Calculated properties

r2SCAN+U run on NiCa2TeO6 in P21/c, No. 14, temp. 600 K finished: phonon frequency at 50% of cumulative κ_lat (grain size 100 nm) = 85 cm⁻¹, phonon frequency at 90% of cumulative κ_lat (grain size 100 nm) = 216 cm⁻¹
r2SCAN+rVV10 run on Ba2ZnSb2 in Ibam, at 300 K finished: phonon frequency at 50% of cumulative κ_lat (grain size 100 nm) = 42 cm⁻¹, phonon frequency at 90% of cumulative κ_lat (grain size 100 nm) = 87 cm⁻¹